Simulation summary

We ran DFT-r2SCAN on orthorhombic Fe5 Mn1 [No. 38] and found that its volume of the unit cell is 151.3 Å³ and its number of formula units Z is 2.
When CaSiOSe2 [P212121] is calculated with r²SCANh, the unit cell volume (Z = 4) is 441.9 Å³ and the volume per atom is 22.10 Å³.
When monoclinic Hf1 N4 O4 Ti1 W2 [No. 8] is calculated with PET-OMat-S (machine-learned potential), the unit-cell volume is 325.6 Å³ and the number of formula units Z is 2.
We ran DFT-r2SCAN on orthorhombic Sn3 Y2 Zn3 [No. 47] and found that its volume of the conventional unit cell is 174.5 Å³, its number of atoms in the cell is 8 and its volume per atom is 21.81 Å³.